{"compound": "Sr3Cu8Sn4", "space_group": "P63mc", "method": "DFT (r2SCAN)", "DOS(E_F) [per eV per atom]": 0.36}
{"compound": "C₂₀H₁₄I₂N₄O₂", "space_group": "P1̄", "method": "r²SCAN+rVV10", "hull distance [meV per atom]": 408, "atomisation energy per atom [eV per atom]": 5.04, "calculated density [g/cm3]": 2.04, "formation energy with SOC [eV per atom]": 0.075}
{"compound": "Na₂VOF₄", "space_group": "C2/c", "method": "r²SCAN+U", "root-mean-square displacement of sodium atoms along a at 298 K [Å]": 0.125, "Na rms displacement from equilibrium along b, ⟨u_b²⟩^(1/2), at 298 K [Å]": 0.140, "root mean square atomic displacement (Na, ∥ c, 298 K) [Å]": 0.116, "root-mean-square displacement of vanadium atoms along a at 298 K [Å]": 0.094, "V rms displacement from equilibrium along b, ⟨u_b²⟩^(1/2), at 298 K [Å]": 0.108, "root mean square atomic displacement (V, ∥ c, 298 K) [Å]": 0.089}
{"compound": "Ga2TaSbO8", "space_group": "Cmmm", "method": "r²SCAN shifted to the HSE06 gap", "direct absorption onset at α = 1 μm⁻¹ [eV]": 4.25, "calculated onset energy in excess of the band gap E_g [eV]": 0.76, "direct absorption onset at α = 10 μm⁻¹ [eV]": 5.47, "α_direct at λ = 589 nm [per μm]": 0.00, "theoretical maximum power conversion efficiency of a 0.5 μm thick solar cell from direct absorption [%]": 0.0}
{"compound": "Na2AgScF6", "space_group": "R3", "method": "DFT (r2SCAN)", "electron effective mass [m_e]": 0.67}
{"compound": "Cu₂Ga₂TeSe₃", "space_group": "C2", "method": "DFT (r2SCAN)", "remark": "without LO-TO splitting", "highest Γ-point phonon frequency [cm⁻¹]": 238}
{"compound": "Mo₃S₅Te", "space_group": "Cm", "method": "r²SCAN+D3(BJ)", "direction-averaged hole mass m_h (harmonic mean) [m_e]": 0.879}
{"compound": "Cs₃TbAc₂Se₆", "space_group": "C2/m", "method": "hybrid DFT (HSE06)", "remark": "4f levels left out", "calculated band gap [eV]": 3.0}
{"compound": "Sr₄SeBr₆", "space_group": "P4₂/nmc", "method": "r²SCAN+rVV10", "mean atomic volume [Å³/atom]": 35}
{"compound": "K₂Ni₃Se₄", "space_group": "Fmmm", "method": "r²SCAN shifted to the HSE06 gap", "refractive index at 589 nm for light polarized along a": 3.02, "b-axis refractive index at 589 nm": 3.05, "refractive index along the c axis at 589 nm": 3.24}
{"compound": "NbNi₅", "space_group": "F4̄3m", "method": "DFT (r2SCAN)", "μ_0M [T]": 0.12, "electron spin polarisation at ε_F [%]": -12}
{"compound": "Ti2NiIrCu2Ga2", "space_group": "P-4m2", "method": "DFT (r2SCAN)", "remark": "metallic, and in good metals electrons carry most of the heat", "ratio of bulk to shear moduli (K/G)": 3.94, "P-wave velocity V_P [km/s]": 5.04, "transverse wave speed c_T [km/s]": 2.19, "v_m [km/s]": 2.48, "Debye temperature [K]": 311, "minimum lattice thermal conductivity κ_min [W/(m·K)]": 0.93}